First-principles data

r2SCAN gives Na₂CuMgCl₅ (Cmc2₁) a formation energy of -1.75 eV per atom.

MS0 predicts that SnGeSSe (R3m) has a formation energy of -0.23 eV per atom.

PBEsol predicts that B1 ThC has a formation energy of -0.26 eV per atom. As measured, ThC (Fm-3m) has a formation enthalpy of -126.4 kJ/mol (cubic, 298 K).

rev-vdW-DF2 gives K₂NaI₂ (P4/nmm) a formation energy of -1.17 eV per atom.